Ga2(HPO3)3 (P63/m) / r²SCAN / square root of the c-axis mean-square displacement (MSD) of Ga at 298 K: 0.070 Å / u_rms,⊥c(Ga, 298 K): 0.104 Å / square root of the c-axis mean-square displacement (MSD) of H at 298 K: 0.174 Å / u_rms,⊥c(H, 298 K): 0.158 Å / square root of the c-axis mean-square displacement (MSD) of P at 298 K: 0.080 Å / u_rms,⊥c(P, 298 K): 0.090 Å
CaSc2S4(100) (Pnma), Ca-terminated, with S beneath, from the bulk band edges / HSE06 / surface electron affinity: 3.18 eV
La2GaSe (Cmcm) / r2SCAN+rVV10 / DOS at EF: 0.56 per eV per atom
La2Pd2Ge (Immm) / MACE-MPA-0 (machine-learned potential) / Voigt–Reuss–Hill shear modulus: 19.33 GPa / Young's modulus (Voigt–Reuss–Hill average): 53.04 GPa / ν (Hill average): 0.372 / polycrystalline longitudinal elastic wave velocity vl: 3.431 km/s / shear sound speed (polycrystalline): 1.548 km/s / Debye characteristic temperature from elastic data: 182.3 K
Mn7F16 (C2/m) / r2SCAN+U / mass per unit volume: 3.73 g/cm^3 / formation energy with respect to competing phases: 15 meV per atom
Na3VSi4O11·H2O (P-1) / r2SCAN+U / E_f: -2.60 eV per atom
m-HfO2, silicon replacing hafnium neighboring a hafnium vacancy defect / r²SCAN (remark: Si_Hf–v_Hf(-4) may not be converged; Si_Hf–v_Hf can rearrange into a lower defect) / (3−/4−) defect level above the top of the valence band: 1.05 eV
BaSrEuBiO6 (P-1) / r²SCAN / energy above the ground-state hull: 12 meV per atom / cohesive energy per atom: 4.99 eV per atom / mass per unit volume: 7.17 g/cm^3 / heat of formation with spin-orbit effects included: -2.422 eV per atom